Simulation summary

HSE06 run on monoclinic RbAgSrCl4 (No. 11) finished: calculated band gap = 4.65 eV
r2SCAN+rVV10 run on film of cubic RhSi (100) on cubic LaP (100) (remark: this method failed a lab check: work of separation) finished: work of separation = 1.53 J/m²
r²SCAN run on WMoS2Te2, v_S^0 (next to 2 Mo and 1 W) in a sheet, 36-atom cell (remark: doubtful) finished: electron affinity = 3.58 eV
r²SCAN run on trigonal Ba3ZrNb2O9 (No. 164) finished: magnetisation = 0.026 T, spin polarisation at Fermi level = 4 %
r²SCAN run on orthorhombic SrSF (No. 64), at 300 K finished: frequency below which heat is carried in 100 nm grains (50%) = 75 cm-1, frequency below which heat is carried in 100 nm grains (90%) = 190 cm-1
GGA-PBEsol run on tetragonal Mg4RuAg3 (No. 123) finished: density of states within about 0.2 eV of the Fermi level = 0.569 states/eV per atom, shear modulus (Hill average) = 33.12 GPa, Young's modulus (Hill average) = 87.69 GPa, elastic constant C11 = 99.87 GPa, elastic constant C12 = 82.24 GPa, elastic constant C13 = 69.41 GPa
r²SCAN run on rhombohedral Sc3GaO6 (No. 148), (21-34) face, Sc2O3-terminated, with Sc2Ga2O6 beneath, from the bulk band edges finished: surface ionization energy = 6.36 eV
r2SCAN+rVV10 run on Si0.14Sb0.15Se0.71 glass (remark: a learned potential made the glass; its conductivities tend to be high) finished: Cahill-Pohl minimum thermal conductivity at 300 K = 0.25 W/(m K), Cahill-Pohl minimum thermal conductivity at high temperature = 0.26 W/(m K), longitudinal speed of sound = 2.18 km/s, transverse speed of sound = 1.15 km/s
PET-OMat-S (machine-learned potential) run on tetragonal Cd4MnSe4Te (No. 82) finished: bulk modulus = 42 GPa
r²SCAN run on tetragonal AuGe5Se4 (No. 139) finished: plasma frequency = 4.54 eV, rms Fermi velocity = 9.20 ×10⁵ m/s, resistivity times mean free path = 23.6 ×10⁻¹⁶ Ω m², lowest plasma frequency = 4.21 eV, highest plasma frequency = 5.13 eV, resistivity times mean free path along best axis = 18.4 ×10⁻¹⁶ Ω m²
r²SCAN run on LuBiO3 (Pnma) finished: nearest neighbours (Bi–O) = 2.18 Å, nearest neighbours (Lu–O) = 2.23 Å
HSE06 run on rhombohedral Sn3CuAu2 (No. 167) finished: formation energy = -0.09 eV per atom
HSE06 run on K2SnO3 (Pnma) finished: calculated band gap = 3.93 eV
SOGGA run on monoclinic In2AlAs3 (No. 5), (100) face, 12.6 Å film finished: surface ionization energy = 4.98 eV
r²SCAN run on Na2Re3S6 (C2/c) finished: energy above hull = 0.0 meV/atom, cohesive energy = 4.74 eV/atom, density = 5.96 g/cm³, formation energy with spin-orbit coupling = -0.849 eV/atom
SevenNet-0 (machine-learned potential) run on NiPdAg4 (Pmmm) finished: lowest optical phonon at the zone centre (negative if imaginary) = 39.54 cm⁻¹